First-principles data

According to CHGNet 0.3.0 (machine-learned potential), Mo2As3 (C2/m) has a unit cell volume (Z = 4) of 352.9 Å³ and a volume per atom of 17.65 Å³.
At the HSE06 hybrid DFT level, Ti2N (P-3m1) shows a cell volume V (3 atoms) of 36.46 Å³.